Calculated properties

According to rev-vdW-DF2, Li2WO4 [R-3] has a formation energy of -2.38 eV/atom. Measurements on it find a formation enthalpy of -1604 kJ/mol (trigonal). According to HSE, Sb2S3 [No. 11] has a formation energy of -0.20 eV/atom. Experimentally, Sb2S3 (Pnma) has a formation enthalpy of -141.8 kJ/mol (298 K).